Simulation summary

CuMg3Rh3Zn2 in #189 by DFT (r2SCAN) -> ħω_p (intraband, unscreened) 5.00 eV, minimum unscreened plasma energy over polarizations 3.99 eV, lowest plasmon energy 13.94 eV, −ε1/ε2 at 633 nm 0.31, solar absorptance of an opaque sample 40 %, visible light transmittance of a 10 nm film 34 %
SrRh2(P2O7)2 in P-1, at 600 K by DFT (r2SCAN) -> frequency at which the normalised accumulated lattice thermal conductivity reaches 50% 64 cm-1, frequency at which the normalised accumulated lattice thermal conductivity reaches 90% 342 cm-1
InAl2N3 in I-4m2, +1% biaxial strain in the (001) plane, other dimensions held by MACE-MPA-0 (machine-learned potential) -> energy relative to the unstrained structure 2.870 meV per atom, average of the two in-plane principal stresses (tension taken as positive) 3.707 GPa
C12H14N2NiO8 in P-1 by r2SCAN+rVV10 -> magnetization 0.071 T